DFT results

CdI2-type MgI2 by PET-OMat-S+D3(BJ) (machine-learned potential) -> cell volume (Z = 1) 100.4 Å³, volume per atom 33.46 Å³
chalcopyrite AgTlTe2 by PBEsol -> unit cell volume (Z = 4) 541.0 Å³
BaHfSi3O9 (P-6c2) by r2SCAN -> cell volume (28 atoms) 396.6 Å³, volume per atom 14.17 Å³
Y3In2Al3N8 (Cm) by PET-OMAD-S (machine-learned potential) -> unit-cell volume (32 atoms) 374.1 Å³
Ga2SbBi (I-42d) by PBEsol -> cell volume V 481.0 Å³, number of atoms in the cell 16
CsRbNaAs (P63mc) by HSE06 -> cell volume V (Z = 2) 314.1 Å³
vacancy-ordered double perovskite Rb2PdBr6 by PBEsol -> cell volume V 1099 Å³, number of formula units Z 4
ordered Ba0.5Sr0.5Ge2As2 (P2/m) by vdW-DF3-opt1 -> cell volume V (10 atoms) 245.4 Å³, volume per atom 24.54 Å³